amorphous Ag–Ge–As–Se (5 at.% Ag, 23 at.% Ge, 35 at.% As and 37 at.% Se) | r2SCAN+rVV10 (remark: a learned potential made the glass) | harmonic specific heat at 500 K 0.316 J/g·K | harmonic specific heat at 600 K 0.317 J/g·K
amorphous Fe73B15Ti12 | r2SCAN (remark: a learned potential made the glass) | harmonic specific heat at 100 K 0.239 J/g·K | harmonic specific heat at 150 K 0.339 J/g·K | harmonic specific heat at 200 K 0.396 J/g·K | harmonic specific heat at 250 K 0.430 J/g·K | harmonic specific heat at 300 K 0.452 J/g·K | harmonic specific heat at 400 K 0.477 J/g·K
Co–Al–B glass (60 at.% Co, 11 at.% Al and 29 at.% B) | r2SCAN (remark: a learned potential made the glass) | harmonic specific heat at 500 K 0.554 J/g·K | harmonic specific heat at 600 K 0.567 J/g·K
amorphous Ge–Sb–Te (23 at.% Ge, 42 at.% Sb and 35 at.% Te) | r2SCAN+rVV10 (remark: a learned potential made the glass) | harmonic specific heat at 100 K 0.178 J/g·K | harmonic specific heat at 150 K 0.199 J/g·K | harmonic specific heat at 200 K 0.208 J/g·K | harmonic specific heat at 250 K 0.213 J/g·K | harmonic specific heat at 300 K 0.215 J/g·K | harmonic specific heat at 400 K 0.218 J/g·K
amorphous LaAlBaOx (La:Al:Ba = 61:29:10) | r2SCAN+rVV10 (remark: a learned potential made the glass) | harmonic specific heat at 500 K 0.429 J/g·K | harmonic specific heat at 600 K 0.441 J/g·K
amorphous Si61Al15Mg13Zr11 oxynitride with 45% N | r2SCAN+rVV10 (remark: a learned potential made the glass) | harmonic specific heat at 100 K 0.206 J/g·K | harmonic specific heat at 150 K 0.351 J/g·K | harmonic specific heat at 200 K 0.477 J/g·K | harmonic specific heat at 250 K 0.583 J/g·K | harmonic specific heat at 300 K 0.669 J/g·K | harmonic specific heat at 400 K 0.796 J/g·K
Co–Si–B glass (65 at.% Co, 15 at.% Si and 20 at.% B) | r2SCAN (remark: a learned potential made the glass) | harmonic specific heat at 500 K 0.523 J/g·K | harmonic specific heat at 600 K 0.533 J/g·K
amorphous InZnAlOx (In:Zn:Al = 79:11:10) | r2SCAN+rVV10 (remark: a learned potential made the glass) | harmonic specific heat at 100 K 0.173 J/g·K | harmonic specific heat at 150 K 0.252 J/g·K | harmonic specific heat at 200 K 0.312 J/g·K | harmonic specific heat at 250 K 0.355 J/g·K | harmonic specific heat at 300 K 0.387 J/g·K | harmonic specific heat at 400 K 0.425 J/g·K
amorphous Sb24Te44Se32 | r2SCAN+rVV10 (remark: a learned potential made the glass) | harmonic specific heat at 100 K 0.184 J/g·K | harmonic specific heat at 150 K 0.204 J/g·K | harmonic specific heat at 200 K 0.213 J/g·K | harmonic specific heat at 250 K 0.217 J/g·K | harmonic specific heat at 300 K 0.220 J/g·K | harmonic specific heat at 400 K 0.222 J/g·K
amorphous Fe68B26Ta6 | r2SCAN (remark: a learned potential made the glass) | harmonic specific heat at 100 K 0.198 J/g·K | harmonic specific heat at 150 K 0.288 J/g·K | harmonic specific heat at 200 K 0.344 J/g·K | harmonic specific heat at 250 K 0.381 J/g·K | harmonic specific heat at 300 K 0.406 J/g·K | harmonic specific heat at 400 K 0.435 J/g·K
amorphous Ge–Te–Se (15 at.% Ge, 78 at.% Te and 7 at.% Se) | r2SCAN+rVV10 (remark: a learned potential made the glass) | harmonic specific heat at 500 K 0.213 J/g·K | harmonic specific heat at 600 K 0.214 J/g·K
amorphous Ge–Si–Te (13 at.% Ge, 32 at.% Si and 55 at.% Te) | r2SCAN+rVV10 (remark: a learned potential made the glass) | harmonic specific heat at 500 K 0.273 J/g·K | harmonic specific heat at 600 K 0.275 J/g·K
Fe–Cr–Zr–P glass (53 at.% Fe, 18 at.% Cr, 9 at.% Zr and 20 at.% P) | r2SCAN (remark: a learned potential made the glass) | harmonic specific heat at 100 K 0.248 J/g·K | harmonic specific heat at 150 K 0.336 J/g·K | harmonic specific heat at 200 K 0.383 J/g·K | harmonic specific heat at 250 K 0.410 J/g·K | harmonic specific heat at 300 K 0.426 J/g·K | harmonic specific heat at 400 K 0.443 J/g·K